{"formula": "SrIr2O6", "sg": "P-31m", "xc": "HSE06", "highest vibration at Γ, without the longitudinal shift, in HSE06 [cm⁻¹]": 700, "strength of the strongest infrared line in HSE06 [km/mol per formula unit]": 4708, "strength per volume of all the infrared lines in HSE06 [km/mol per Å³]": 53.51, "share of the strongest infrared line in the strength of all, in HSE06 [%]": 70, "frequency of the strongest infrared line in HSE06 [cm⁻¹]": 544}